Computed values

r2SCAN run on Ga2IrO6 (P42/mnm) finished: formation energy = -1.4 eV atom⁻¹
r2SCAN+rVV10 run on BaSb8 (P4/mmm, No. 123) finished: formation energy = -0.2 eV atom⁻¹